AgO3P (I-4m2, no. 119) / DFT-PBE / conventional cell volume 1151 Å³ / number of atoms in the cell 40
AlAuO6W (P222, no. 16) / DFT (r2SCAN) / conventional cell volume 402.8 Å³ / number of atoms in the cell 36
BaFeNiP2 (F222, no. 22) / DFT (r2SCAN) / conventional cell volume (20 atoms) 372.6 Å³
Ce8CoS17 (C2/m, no. 12) / DFT (r2SCAN) / conventional cell volume (Z = 2) 1162 Å³
Al2As3Ga4Sb3 (P3m1, no. 156) / DFT (r2SCAN) / conventional cell volume 309.6 Å³ / number of formula units Z 1
Br6CCs7N (R3, no. 146) / r2SCANh / conventional cell volume (hexagonal axes) 1687 Å³ / number of formula units Z 3
BeCl2 (P-3m1, no. 164) / vdW-DF3-opt2 / conventional cell volume (3 atoms) 51.24 Å³
GaInSc6 (P4/mmm, no. 123) / DFT (r2SCAN) / conventional cell volume 177.2 Å³ / number of formula units Z 1
Rb3Ga5As14 (P23) / r2SCAN+rVV10 / conventional cell volume 1100 Å³ / number of atoms in the cell 44 / volume per atom 24.99 Å³
Be4Ge4Hf3Lu (Fmm2, no. 42) / DFT (r2SCAN) / conventional cell volume (Z = 4) 724.3 Å³ / volume per atom 15.09 Å³
Ba2Pd3As3 (Immm) / DFT (r2SCAN) / conventional cell volume (Z = 4) 729.6 Å³
AgF8Sr2Y (I4/mmm, no. 139) / DFT-PBEsol / conventional cell volume (Z = 2) 359.7 Å³ / volume per atom 14.99 Å³
Al2BaO4 (P6_322, no. 182) / DFT-PBEsol / conventional cell volume (14 atoms) 206.6 Å³
AlRu (P-6m2, no. 187) / PET-MAD-S 1.6 (machine-learned potential) / conventional cell volume 27.82 Å³ / number of formula units Z 1 / volume per atom 13.91 Å³
N4NbTi3 (Pm-3m, no. 221) / DFT (r2SCAN) / conventional cell volume 79.69 Å³ / number of formula units Z 1
BrF3Pb2 (P31m, no. 157) / DFT-PBE / conventional cell volume 381.1 Å³ / number of formula units Z 3 / volume per atom 21.17 Å³
Co10Ta3V3 (Imm2, no. 44) / DFT-PBEsol / conventional cell volume 378.4 Å³ / number of atoms in the cell 32 / volume per atom 11.83 Å³
HfSe8Sr6 (Fm-3m, no. 225) / DFT (r2SCAN) / conventional cell volume 1898 Å³ / number of formula units Z 4 / volume per atom 31.63 Å³
IrGa3 (Cmcm) / DFT (r2SCAN) / conventional cell volume 274.1 Å³ / number of atoms in the cell 16 / volume per atom 17.13 Å³
Cu3NiSb2 (P-4m2, no. 115) / DFT (r2SCAN) / conventional cell volume (Z = 1) 94.44 Å³
N3TaW2 (P4/mmm, no. 123) / MS1 / conventional cell volume 70.88 Å³ / number of atoms in the cell 6
Mg(CH2N5)2·4H2O (P-1) / r2SCAN+rVV10 / conventional cell volume (29 atoms) 245.9 Å³
ordered Rb0.25K0.75Cu3Se2 (P-3m1, no. 164) / DFT (r2SCAN) / conventional cell volume (24 atoms) 619.9 Å³
Ta2Nb2Co4Si3Ge (I-42m) / DFT (r2SCAN) / conventional cell volume (24 atoms) 353.7 Å³